Simulation summary

Calculations on H4MnN2 in I-42d with r²SCAN+rVV10 yield a magnetic moment of 0.00 μB/formula unit.